Calculated properties

At the DFT-r2SCAN level, La3AuAl3 intermetallic (C2/m) shows a Bader volume averaged over La sites of 26.2 Å^3, a Bader volume averaged over Au sites of 33.0 Å^3 and a Bader volume averaged over Al sites of 25.5 Å^3.